Calculated properties

[HSE12s] monoclinic HfZr2Pt2NiAl3 (Cm, No. 8) (remark: doubtful: it includes the strain energy of another functional's geometry): relative energy E_rel (reference: Amm2 ordering) = -13.81 meV/atom